La2Ga3 intermetallic (Cmce) by DFT (r2SCAN) => permittivity at 633 nm (ε1) 2.8, permittivity at 633 nm (ε2) 28
rubidium thallium nickel bromide (RbTlNiBr4) (P2_1/m) by r2SCAN+U+rVV10 => electron density of states mass 13 m_e, effective density of conduction states at 300 K 1.2e+21 per cm³, distance to the next conduction band of its spin 0.00 eV, hole mass 2.4 m_e, hole density of states mass 3.2 m_e, effective density of valence states at 300 K 1.5e+20 per cm³
ordered NI0.75Br0.25Cl (P-1) by r2SCAN+D3(BJ) => density 2.954 g/cm³, mean distance to the nearest neighbour 2.036 Å, lattice constant a 7.769 Å, lattice constant b 7.904 Å, lattice constant c 7.915 Å, mean distance from Br to its 2 nearest neighbours 2.410 Å
yttrium selenide (YSe) (P6_3/mmc) by DFT (r2SCAN) => permittivity at 633 nm (ε1) -8.6, permittivity at 633 nm (ε2) 8.9
titanium aluminum carbide (Ti4AlC3) (P6_3/mmc) by DFT (r2SCAN) => shear modulus 149 GPa, Young's modulus 352 GPa
zinc beryllium telluride (Zn3BeTe4) (I-42m), F_{Te} center, at the allowed chemical potentials that minimize its formation energy by r2SCAN+rVV10 with HSE06 band edges => formation energy with Fermi level in mid gap 2.71 eV
C5H4N2O3S2 (P-1), (001) biaxial strain, ε = -3.6% by CAM-B3LYP => theoretical band gap 5.9 eV
sodium calcium aluminum antimonide (Na3Ca3AlSb4) (P6_3mc) by r2SCAN+rVV10 and r2SCAN (remark: signs depend on the cell's orientation) => piezoelectric strain coefficient (d15) 1.4 pC/N, piezoelectric strain coefficient (d31) 6.3 pC/N, piezoelectric strain coefficient (d33) -14.7 pC/N
amorphous Sb9Se91 by r2SCAN+rVV10 (remark: a learned potential made the glass; this method failed its lab check; its conductivities tend to be low) => Allen-Feldman thermal conductivity at 300 K 0.134 W/(m K), thermal diffusivity at 300 K 0.104 mm²/s
silicon aluminum oxynitride glass (Al/(Si+Al) = 0.28, N/(N+O) = 0.24) by DFT (r2SCAN) (remark: a learned potential made the glass) => static dielectric constant 6.21
AgGaSeS (Cc) by DFT (r2SCAN) => energy above hull 3 meV/atom, cohesive energy 3.38 eV/atom, density 5.19 g/cm³
HTeO3 (Pna2_1), V_{H} center, crystallographic site 4a located at 0.25, 0.39, 0.2 by r2SCAN+rVV10 with HSE06 band edges (remark: From another starting structure this defect rearranged the whole cell, so a lower form exists, its energies are upper limits, and its levels may be wrong) => unpaired electrons (charge +1) 0.00, unpaired electrons (charge 0) 1, unpaired electrons (charge -1) 0.00